Simulation summary

compound & space group & case & theory & remark & result \\
\hline
ordered Hg$_{0.5}$Zn$_{0.5}$S & R3m, No. 160 & biaxial ε$_{∥}$ = +3%, (0001) plane & PBE+D3(BJ) & - & E$_{strain}$ 11.53 meV/atom; average in-plane normal stress (+ tensile, − compressive) 2.870 GPa \\
rock-salt BaS & Fm-3m & +0.75% biaxial strain in the (111) plane & PET-OMat-S+D3(BJ) (machine-learned potential) & - & E$_{strain}$ 0.775 meV/atom; average in-plane normal stress (+ tensile, − compressive) 0.497 GPa \\
ZnSe & - & biaxial ε$_{∥}$ = -2%, (111) plane & RPBE & - & E$_{strain}$ 6.487 meV/atom; average in-plane normal stress (+ tensile, − compressive) -2.114 GPa \\
AlSb & F-43m & +1.5% uniaxial strain along [110] & rSCAN & - & E$_{strain}$ 1.711 meV/atom; axial stress under uniaxial loading (tensile positive) 1.236 GPa \\
ZnTe & F-43m & -1% biaxial strain in the (001) plane & Stillinger-Weber (force field) & - & E$_{strain}$ 1.223 meV/atom; average in-plane normal stress (+ tensile, − compressive) -0.694 GPa \\
α-Mg & - & biaxial ε$_{∥}$ = +1.5%, (0001) plane & DFT-PBE & doubtful & E$_{strain}$ 2.596 meV/atom \\
ordered Sc$_{0.5}$In$_{0.5}$N & P3m1, No. 156 & -3% biaxial (0001) strain at constant perpendicular cell length & DFT-PBE & - & E$_{strain}$ 30.17 meV/atom; average in-plane normal stress (+ tensile, − compressive) -10.99 GPa \\
B$_{2}$PSb & R3m, No. 160 & +3% biaxial (0001) strain at constant perpendicular cell length & DFT-PBEsol & - & E$_{strain}$ 25.43 meV/atom; average in-plane normal stress (+ tensile, − compressive) 8.700 GPa \\
rock-salt PbSe & Fm-3m & +2.25% biaxial strain in the (001) plane & GFN1-xTB (tight binding) & - & E$_{strain}$ 22.27 meV/atom; average in-plane normal stress (+ tensile, − compressive) 5.774 GPa \\
fcc Ca & Fm-3m, No. 225 & biaxial ε$_{∥}$ = -1.5%, (001) plane & MEAM (force field) & - & E$_{strain}$ 1.213 meV/atom; average in-plane normal stress (+ tensile, − compressive) -0.309 GPa \\
wurtzite AlN & P63mc & -0.75% uniaxial strain along [11-20] & rSCAN & - & E$_{strain}$ 0.681 meV/atom; axial stress under uniaxial loading (tensile positive) -2.711 GPa \\
Ca3NSb & Pm-3m & +3.6% uniaxial strain along [001], other dimensions held & PBE+D3 & - & E$_{strain}$ 11.10 meV/atom; axial stress under uniaxial loading (tensile positive) 4.136 GPa \\
Na2O & Fm-3m & -2% uniaxial strain along [001] & LAK & - & E$_{strain}$ 1.635 meV/atom; axial stress under uniaxial loading (tensile positive) -2.204 GPa \\
C11b Ti$_{2}$Pd & - & biaxial ε$_{∥}$ = +1.5%, (001) plane & MEAM (force field) & doubtful: it relaxed to a cell whose proportions differ from the given one's by over 8% & E$_{strain}$ 2.899 meV/atom; average in-plane normal stress (+ tensile, − compressive) 1.962 GPa \\
TiN & - & +1.6% [111] uniaxial strain & GFN1-xTB (tight binding) & - & E$_{strain}$ 2.160 meV/atom; axial stress under uniaxial loading (tensile positive) 4.224 GPa \\
Sn$_{2}$GeSiO$_{8}$ & P2/m, No. 10 & biaxial ε$_{∥}$ = -1%, (001) plane & r2SCAN+D3(BJ) & - & E$_{strain}$ 2.296 meV/atom; average in-plane normal stress (+ tensile, − compressive) -3.553 GPa \\